According to r2SCAN meta-GGA, In₅PdLa (P4/mmm, #123) has an electrons per atom (filled shells, La 5d) of 2.5, a band centre from the Fermi level (filled shells, La 5d) of -2.48 eV, an electrons per atom (filled shells, La 4f) of 0.2, a band centre from the Fermi level (filled shells, La 4f) of -1.15 eV, an electrons per atom (filled shells, Pd 4d) of 9.3 and a band centre from the Fermi level (filled shells, Pd 4d) of -3.60 eV.